| Formula | Space group | System | Theory | Remark | Result | measured |
|---|---|---|---|---|---|---|
| Y₂Pt₂O₇ | Fd3̄m | CB electrons | HSE06 with spin–orbit coupling | - | absolute Seebeck coefficient S(T = 600 K) at doping level N = 1e+18 cm⁻³ -644 μV/K; absolute Seebeck coefficient S(T = 600 K) at doping level N = 1e+19 cm⁻³ -446 μV/K; absolute Seebeck coefficient S(T = 600 K) at doping level N = 1e+20 cm⁻³ -252 μV/K; absolute Seebeck coefficient S(T = 600 K) at doping level N = 1e+21 cm⁻³ -91 μV/K | - |
| Rh₂SiBi | Pmc2₁ | - | r2SCAN | - | stiffness coefficient c44 70.9 GPa; stiffness coefficient c55 89.0 GPa; stiffness coefficient c66 67.6 GPa | - |
| BaZrO₃ | I4/mcm | - | BLYP | - | calculated widest DOS gap near the Fermi level EF 3.306 eV; calculated occupied-unoccupied gap 3.306 eV | BaZrO3 (cubic perovskite, Pm-3m): band gap = 5.3 eV |
| V₂NiPt₈ | Immm | - | r²SCAN with spin–orbit coupling | - | magnetocrystalline anisotropy constant 0.33 MJ/m³; E_MAE 0.34 meV per magnetic atom | - |
| Au₃GaBi₂ | Imm2 | - | r2SCAN | - | absolute value of the nuclear quadrupole coupling constant of bismuth 145 MHz; highest ν_NQR(Bi) 24.2 MHz | - |
| Hg3MnS2F6 | P-3m1 | - | r²SCAN+U+rVV10 shifted to the HSE06 gap | - | ordinary-ray index of refraction at a wavelength of 589 nm 2.16; c-axis refractive index at 589 nm 1.93 | - |
| Nb5Se2 | I4/mmm | - | vdW-DF3-opt2 | - | magnetization M 0.00 μB per atom | - |
| In0.25Ga0.75Sb/In0.0625Al0.9375Sb on In0.125Al0.875Sb(001) | - | - | HSE06 with spin–orbit coupling | - | ΔEc (In₀.₀₆₂₅Al₀.₉₃₇₅Sb relative to In₀.₂₅Ga₀.₇₅Sb) 0.716 eV; ΔEv (In₀.₂₅Ga₀.₇₅Sb relative to In₀.₀₆₂₅Al₀.₉₃₇₅Sb) 0.436 eV; calculated band gap of In₀.₂₅Ga₀.₇₅Sb 0.323 eV; calculated band gap of In₀.₀₆₂₅Al₀.₉₃₇₅Sb 1.47 eV | - |
| Y6C2OS3 | C2/m | - | r2SCAN | - | stiffness coefficient c44 90.6 GPa; stiffness coefficient c55 90.7 GPa; stiffness coefficient c66 73.6 GPa; stiffness coefficient c15 -15.2 GPa; stiffness coefficient c25 15.4 GPa; stiffness coefficient c35 0.4 GPa | - |
| Sr₂ZrNbO₆ | P4/mmm | - | HSE06 | - | size of the largest magnetic moment inside any niobium atomic sphere 0.25 Bohr magnetons | - |
| Ba₃Al₂Si₂ | Immm | - | r2SCAN | - | electrical resistivity at 300 K 88.0 μΩ cm | - |
| a-LaHfO (atomic ratio La:Hf:O = 18.2:18.2:63.6) | - | F dopant on an O site, site-to-site average | r2SCAN | the same calculation in HSE06 failed its lab check; a learned potential made the glass | (0/1+) defect level above the top of the valence band 3.78 eV; (1-/0) defect level above the top of the valence band 3.86 eV; (1-/1+) defect level above the top of the valence band 3.82 eV | - |
| Sc₃SnN₂ | P6₃/mmc | - | r²SCAN+rVV10 | - | magnetization M 0.00 μB per atom | - |
| tetragonal Si₃Ge(112) [diamond structure (110)]/cubic Si(110) interface | - | - | r²SCAN+rVV10 | - | separation work 3.60 J m-2; minimum distance across the interface d_min 2.35 angstrom; interface dipole barrier -0.00185 eV | - |
| Hf₂TiO₆ | P4₂/mnm | - | r2SCAN | - | heat of formation -3.59 eV per atom | - |
| BaTaN₂ | Cmce | - | HSE06 | - | calculated electronic band gap 0.41 eV | - |
| V₂Te₃ | P1̄ | - | r2SCAN | - | stiffness coefficient c25 1.1 GPa; stiffness coefficient c26 6.5 GPa; stiffness coefficient c35 1.7 GPa | - |
| Y₄C₂Cl₅ | C2/m | treated as non-magnetic | r2SCAN | - | mean atomic volume 22.3 Å^3/atom | - |
| Zn₃InGaO₆ | R3m | valence-band holes | r²SCAN with spin–orbit coupling | - | max. power factor/τ (T = 300 K) 7.6 ×10¹⁰ W/(m K² s); max. power factor/τ (T = 600 K) 15 ×10¹⁰ W/(m K² s); max. power factor/τ (T = 900 K) 22 ×10¹⁰ W/(m K² s) | - |
| TaCoPtAl5 | Pmm2 | - | AM05 | - | heat of formation -0.46 eV per atom | - |
| Sr₂MgNi₄Ge₃ | P4̄m2 | - | r2SCAN | - | interband ε2 at 3 eV 7.2; interband ε2 at 5 eV 5.4 | - |
| CdIn₂Se₄ | I4̄2m | - | r²SCAN+rVV10 | - | shortest In–Se bond length 2.60 angstrom; shortest Cd–Se bond length 2.65 angstrom | - |
| BaAg2SnS4 | I222 | - | HSE06 with spin–orbit coupling | - | intrinsic Saa(900 K) -247 μV/K; intrinsic Sbb(900 K) 36 μV/K; undoped thermopower at 900 K with ∇T along c -209 μV/K | - |
| SrAl3CmO7 | Cmm2 | - | r²SCAN shifted to the HSE06 gap | - | lowest photon energy with direct absorption coefficient α_dir ≥ 1 μm⁻¹ 5.88 eV; calculated onset–gap separation (E_onset − E_gap) 0.44 eV; lowest photon energy with direct absorption coefficient α_dir ≥ 10 μm⁻¹ 6.98 eV; α_direct at λ = 589 nm 0.00 per μm; maximum theoretical PV efficiency for a 0.5-micrometer-thick absorber (direct absorption only) 0.0 % | - |
| CoSi₄ | I4/mmm | - | r2SCAN | metallic, and in good metals electrons carry most of the heat | Pugh's ratio B/G 1.55; compressional wave velocity 8.40 km s⁻¹; transverse sound velocity 4.95 km s⁻¹; average acoustic velocity 5.48 km s⁻¹; Debye characteristic temperature 679 K; minimum lattice thermal conductivity 1.8 W/mK | - |
| CaCu₅ | R32 | - | r2SCAN | - | interband ε2 at 3 eV 12; interband ε2 at 5 eV 5.5 | - |
| AgAlSnSe₄ | I4̄ | - | r²SCAN+rVV10 | - | me* 0.22 m0 | - |
| WMn2Ge | P4/mmm | - | LDA | - | mean atomic volume 12.1 Å^3/atom | - |
| CsRb₃Ag₂Sb₂ | Pm | - | r²SCAN with spin–orbit coupling | - | r²SCAN bandgap including SOC 1.40 eV | - |
| C₁₂H₁₂N₂O₃ | P1̄ | - | r²SCAN+rVV10 shifted to the HSE06 gap | - | refractive index at 589 nm in a direction 34° from the b axis 1.60; index of refraction at 589 nm for light polarized 40° from the c-axis 1.95; 589 nm refractive index along an indicatrix axis inclined at 30° to a 2.21 | - |
| ZrPd7Ge2 | I4/mmm | - | r2SCAN | - | mean atomic volume 16.2 Å^3/atom | - |
| Sr₂PbGe₂ | Cmmm | - | r2SCAN | - | dNN(Ge–Ge) 2.50 angstrom; shortest Pb–Ge bond length 3.10 angstrom; shortest Sr–Ge bond length 3.27 angstrom | - |